half-Heusler TiIrAs [F-43m]
functional: PBEsol
lowest optical phonon frequency at Γ (imaginary shown as negative): 205.1 cm-1
mean linear expansion coefficient α at 300 K: 6.556 ×10⁻⁶ K⁻¹
average Grüneisen parameter at 300 K: 1.631
heat capacity at 300 K under constant pressure: 69.45 J/(mol K)
entropy at 298.15 K: 87.63 J/(mol K)
signed birefringence (n_ε − n_ω): 0.000

half-Heusler TiNiGe [F-43m]
functional: PBEsol
lowest optical phonon frequency at Γ (imaginary shown as negative): 245.9 cm-1
average ε_∞: 21.69
mean linear expansion coefficient α at 300 K: 7.989 ×10⁻⁶ K⁻¹
average Grüneisen parameter at 300 K: 1.499
heat capacity at 300 K under constant pressure: 68.31 J/(mol K)
entropy at 298.15 K: 76.38 J/(mol K)

In3Al2N5 [I-4m2]
functional: r²SCAN
lowest optical phonon frequency at Γ (imaginary shown as negative): 88.13 cm-1
mean linear expansion coefficient α at 300 K: 2.918 ×10⁻⁶ K⁻¹
average Grüneisen parameter at 300 K: 0.651
heat capacity at 300 K under constant pressure: 178.9 J/(mol K)
entropy at 298.15 K: 181.7 J/(mol K)

SrAgAs [P63/mmc]
functional: PET-OMAD-S (machine-learned potential)
lowest optical phonon frequency at Γ (imaginary shown as negative): 52.57 cm-1
mean linear expansion coefficient α at 300 K: 14.30 ×10⁻⁶ K⁻¹
linear thermal expansion coefficient perpendicular to the c axis at 300 K: 17.29 ×10⁻⁶ K⁻¹
c-axis coefficient of thermal expansion (CTE) at 300 K: 8.315 ×10⁻⁶ K⁻¹
average Grüneisen parameter at 300 K: 1.257
heat capacity at 300 K under constant pressure: 73.86 J/(mol K)